Calculated properties

With DFT (r2SCAN), we obtain for BaIr2Si2 [No. 14] a V/N of 20.6 Å³/atom.
With hybrid DFT (HSE06), we obtain for V on Mg's site in MgZnSe2 [Pmc21] a charge-state transition level (+/0) referenced to the VBM of 1.52 eV and a charge-state transition level (+/0) under the CBM of 1.48 eV.